DFT results

[DFT-r2SCAN] V20B6C3 (space group Amm2): unit-cell volume (Z = 2) = 622.3 Å³
[SevenNet-0 (machine-learned potential)] tetragonal lead titanium oxide (space group P4mm) (remark: doubtful: it relaxed to a cell whose proportions differ from the given one's by over 8%): cell volume V (5 atoms) = 71.31 Å³